Calculated properties

We ran r2SCAN on Mg4SiS6 (space group Cc) and found that its unit cell volume is 949.5 Å³ and its number of formula units Z is 4.
When NbV₅C₄ (space group P4/m, #83) is calculated with PET-MAD-S 1.6 (machine-learned potential), the cell volume (Z = 1) is 97.40 Å³ and the volume per atom is 9.740 Å³.
We ran r²SCANh on Ba₄Fe₃TiO₁₂ (space group Cm, #8) and found that its cell volume (Z = 2) is 503.6 Å³.
We ran r2SCAN on orthorhombic KH₂PO₄ and found that its unit cell volume (Z = 8) is 773.1 Å³.
When Ta5RuGe2 (space group P-4m2) is calculated with MACE-MPA-0 (machine-learned potential), the unit-cell volume is 129.9 Å³ and the number of atoms in the cell is 8.
When YIn₂As₃ (space group I4/mmm, #139) is calculated with PBEsol, the unit cell volume is 278.4 Å³, the number of formula units Z is 2 and the volume per atom is 23.20 Å³.
When LaMnTiSn2 (space group I-4m2) is calculated with MACE-MPA-0 (machine-learned potential), the unit cell volume (Z = 2) is 236.0 Å³ and the volume per atom is 23.60 Å³.
When W₃Mo₃Pt₂ (space group P4̄m2, #115) is calculated with PET-OMat-S (machine-learned potential), the unit cell volume is 125.8 Å³ and the number of formula units Z is 1.